r2SCAN+rVV10 predicts that CaInLa₂N (P4/mmm) has a lightness (L*) of 74, an a* value of 0.00, a colour coordinate b* of 3 and a CIE 1976 a,b chroma of 3.
r2SCAN shifted to the HSE06 gap gives IK₂NiO₆ (C2/m) a photon energy hν at the 1 per micron onset of direct absorption of 3.46 eV, a calculated absorption edge offset above Eg of 0.70 eV, a photon energy hν at the 10 per micron onset of direct absorption of 3.74 eV, a direct-transition absorption coefficient α(589 nm) of 0.00 per μm and a limiting efficiency of a 0.5-micrometre-thick solar cell based on the direct absorption spectrum of 1.9 %.
r2SCAN+rVV10 predicts that Ba2P7I (P21/m) has a shear modulus μ of 18.9 GPa, a Young's modulus of 47.7 GPa, a ν of 0.26, a ρ of 3.87 g/cm³, a bulk modulus B of 32.6 GPa and a universal anisotropy index A^U of 0.36.
r2SCAN+U predicts that YCr3(BO3)4 (R32) has an elastic stiffness constant C11 of 382 GPa, an elastic stiffness constant C12 of 177 GPa, an elastic stiffness constant C13 of 117 GPa, an elastic stiffness constant C33 of 233 GPa, an elastic stiffness constant C44 of 67.5 GPa and an elastic stiffness constant C14 of 42.7 GPa.
r²SCAN gives Mg₃Ti₄ (P6/mmm) (remark: without LO-TO splitting) a highest Γ-point phonon frequency of 481 cm-1.
r2SCAN+rVV10 with HSE06 band edges predicts that the point defect O_Cl in AgBi₂ClSe₃ (P2₁/m) (in the growth that favours it most) has a formation energy at the VBM for charge state 0 of 1.89 eV and a formation energy at the VBM for charge state -1 of 1.90 eV.
r²SCAN predicts that AgN₂P (I4̄2d) has a vibrational free energy at 50 K of 87 meV per atom, a vibrational free energy at 100 K of 85 meV per atom, a vibrational free energy at 200 K of 76 meV per atom, a vibrational free energy at 298 K of 60 meV per atom, a vibrational free energy at 600 K of -20 meV per atom and a vibrational free energy at 1000 K of -178 meV per atom.
LDA predicts that AsCuSe₂ (Pnma) (remark: doubtful: the gap is so narrow that the bands may be inverted) has a hole effective mass (harmonic mean over directions) of 0.270 m_0.
r2SCAN+U gives Ca₂FeO₈Ta₂ (C2/c) an elastic stiffness constant C44 of 62.4 GPa, an elastic stiffness constant C55 of 50.0 GPa, an elastic stiffness constant C66 of 32.4 GPa, an elastic stiffness constant C15 of 23.8 GPa, an elastic stiffness constant C25 of -0.4 GPa and an elastic stiffness constant C35 of 29.0 GPa.
GGA-PBEsol gives Al₃As₃Ga₃PSb₂ (Cm) a P–neighbour distance averaged over the 4 closest atoms of 2.375 Å and a Sb–neighbour distance averaged over the 4 closest atoms of 2.614 Å.
r²SCAN gives GaZn₂Zr₂ (P4/mbm) an ε2^inter(0.5 eV) of 34, an ε2^inter(0.75 eV) of 22, an ε2^inter(1 eV) of 25, an ε2^inter(1.25 eV) of 29, an ε2^inter(1.5 eV) of 28 and an ε2^inter(2 eV) of 23.
r²SCAN predicts that As₄Ir₃La₂Zn (P4̄m2) has a resistivity–mean free path product along the worst axis of 26.5 ×10⁻¹⁶ Ω m².
r2SCAN+rVV10 predicts that Br₆NaTeTl (P3̄1c) has a closest Te–Br contact distance of 2.72 Å, a closest Na–Br contact distance of 2.93 Å and a closest Tl–Br contact distance of 3.23 Å.
r²SCAN gives TiGeO4 (P21/c) (at 300 K) a median speed of heat-carrying phonons of 4.4 km/s.
SevenNet-l3i5 (machine-learned potential) predicts that As₂Ge₂O (Cmc2₁) has a bulk modulus of 18 GPa.
r²SCAN predicts that Al₄GaNi (I4₁/amd) has an elastic stiffness constant C11 of 156 GPa, an elastic stiffness constant C12 of 70.1 GPa, an elastic stiffness constant C13 of 68.9 GPa, an elastic stiffness constant C33 of 179 GPa, an elastic stiffness constant C44 of 75.7 GPa and an elastic stiffness constant C66 of 81.0 GPa.